Fm-3m ZrN(100) on P213 ZrOS(110); r²SCAN+rVV10; closest atomic contact across the interface 2.23 Å; dipole-induced potential shift at the interface -1.89 eV
C30H24N6 [P-1]; hybrid DFT (HSE06); theoretical smallest valence-to-conduction band separation at the same k-point 2.57 eV; theoretical E_g (with SOC) 2.54 eV